Ti8O13 [R-3, no. 148] by r2SCAN+U => ΔE_f -3.2 eV atom⁻¹
ZrGeSSe3 [Cmc21] by r2SCAN+D3(BJ) => ΔE_f -1.0 eV atom⁻¹
ZrCoZn3 [P2_1/m, no. 11] by r²SCAN => ΔE_f -0.2 eV atom⁻¹
AcAlH6 [R-3m, no. 166] by r²SCAN => ΔE_f -0.4 eV atom⁻¹
La3RuTe2 [I4/mmm, no. 139] by r2SCAN+rVV10 => ΔE_f -1.3 eV atom⁻¹
CuIn0.633Sc0.367O2 [R-3m], random alloy by r²SCAN => ΔE_f -1.8 eV atom⁻¹
C17H15BrO2 [P21] by r2SCAN+rVV10 => ΔE_f -0.1 eV atom⁻¹
NaTl5Pb5 [Cm, no. 8] by r²SCAN => ΔE_f -0.1 eV atom⁻¹